First-principles data

Formula	Space group	Functional	Result
γ-CsPbI$_3$	Pnma, No. 62	HSE06	unit cell volume 950.1 Å³; number of formula units Z 4
SrGaSiH	P3m1, No. 156	LDA	unit cell volume (Z = 1) 69.98 Å³
HfZrNbN$_3$	P3m1, No. 156	PET-OMat-S (machine-learned potential)	unit cell volume (6 atoms) 69.66 Å³; volume per atom 11.61 Å³
Rh$_5$B$_4$	P6$_3$/mmc, No. 194	r2SCAN	unit cell volume 194.6 Å³; number of atoms in the cell 18
tetragonal LaVO$_4$	-	vdW-DF-cx	unit cell volume (24 atoms) 365.0 Å³; volume per atom 15.21 Å³
GeTe$_2$	P$\bar{3}$m1, No. 164	MACE-MPA-0 (machine-learned potential)	unit cell volume 83.49 Å³; number of atoms in the cell 3; volume per atom 27.83 Å³
ScTiV$_2$P$_2$	I4mm, No. 107	PBEsol	unit cell volume (Z = 2) 168.8 Å³
6H-CdI$_2$	P3m1, No. 156	r²SCAN+rVV10	unit cell volume (Z = 3) 322.9 Å³
Al3PSbAs	Cm	PBE	unit cell volume 591.1 Å³; number of atoms in the cell 24
Dy$_3$NiPd	C2/m, No. 12	r2SCAN	unit cell volume (Z = 4) 461.6 Å³
Ge$_2$TiSnO$_6$	Fm$\bar{3}$m, No. 225	SevenNet-0 (machine-learned potential)	unit cell volume 501.0 Å³; number of atoms in the cell 40
half-Heusler LiMgP	-	MS1	unit cell volume (12 atoms) 212.9 Å³
Hg$_3$Al$_3$S$_3$IBr$_2$	P31m, No. 157	SOGGA	unit cell volume 323.2 Å³; number of formula units Z 1
ZrO2	Pca21	r²SCAN+D3(BJ)-ATM	unit cell volume (Z = 4) 135.9 Å³; volume per atom 11.33 Å³
SnPb$_3$SSe$_2$Te	Fmmm, No. 69	PET-OMat-S (machine-learned potential)	unit cell volume (Z = 8) 1925 Å³
In$_2$GaAlSb$_4$	I$\bar{4}$2m, No. 121	PET-MAD-S 1.6 (machine-learned potential)	unit cell volume 512.5 Å³; number of formula units Z 2
kesterite Ag$_2$ZnSiSe$_4$	-	r2SCAN	unit cell volume (16 atoms) 385.6 Å³; volume per atom 24.10 Å³
ZrSiO$_4$	P4/nbm, No. 125	SevenNet-0 (machine-learned potential)	unit cell volume (Z = 2) 120.3 Å³
BaAlPaO$_5$	C2/c, No. 15	r2SCAN	unit cell volume 519.4 Å³; number of formula units Z 4
Ca$_2$Rh	Fm$\bar{3}$m, No. 225	r2SCAN	unit cell volume 325.4 Å³; number of atoms in the cell 12
SnPtS$_2$Se$_2$	Imm2, No. 44	PBE	unit cell volume 593.1 Å³; number of formula units Z 4; volume per atom 24.71 Å³
TiRu$_2$NiAl$_2$	P4mm, No. 99	r2SCAN	unit cell volume 79.80 Å³; number of atoms in the cell 6
GaAlI$_4$	Pnna, No. 52	r2SCAN	unit cell volume 1008 Å³; number of atoms in the cell 24
Ti3O5	C2/m	r²SCAN+rVV10	unit cell volume 178.7 Å³; number of atoms in the cell 16; volume per atom 11.17 Å³